KLi3Br4 (Pm-3m); r2SCAN (remark: doubtful: the cell and its end members may not have kept one structure); energy of mixing from LiBr and KBr in the Fm-3m structure 131.5 meV/atom